First-principles data

EuGdRuH6 in F-43m
functional: r²SCAN
unit cell volume: 387.7 Å³
number of atoms in the cell: 36

BaCu2O3 in Pnma
functional: r²SCAN+U
unit cell volume (24 atoms): 331.4 Å³

tetragonal Pt-Au compound PtAu in P4/nmm
functional: r²SCAN
unit cell volume: 65.41 Å³
number of atoms in the cell: 4

CaLaPd4Ge2 in P-6m2
functional: PET-OMat-S (machine-learned potential)
unit cell volume (8 atoms): 163.1 Å³

triclinic Li2Mn2(PO4)3 in P-1
functional: r²SCAN+U
unit cell volume: 433.2 Å³
number of atoms in the cell: 38
volume per atom: 11.40 Å³

tetragonal Ta-Ru-W-Mo compound TaRuW2Mo2 in I4/mmm
functional: PBEsol
unit cell volume: 373.1 Å³
number of atoms in the cell: 24

tetragonal Sc-Zr-Cu compound ScZrCu2 in P4mm
functional: r²SCAN+SOC
unit cell volume (4 atoms): 68.83 Å³

hexagonal Ag-Al compound AgAl3 in P-6m2
functional: LDA
unit cell volume: 63.66 Å³
number of formula units Z: 1
volume per atom: 15.91 Å³

orthorhombic magnesium gold indium sulfide Mg2AuInS4 in Pmn21
functional: r²SCAN
unit cell volume: 375.2 Å³
number of atoms in the cell: 16

Ti2P2As3Cl3 in Cm
functional: PBE+D3(BJ)
unit cell volume (Z = 2): 410.6 Å³

tetragonal copper aluminum telluride in I-42d
functional: r²SCAN
unit cell volume: 440.8 Å³
number of atoms in the cell: 16

trigonal La3TeS2 in P-3m1
functional: PBEsol
unit cell volume: 161.9 Å³
number of atoms in the cell: 6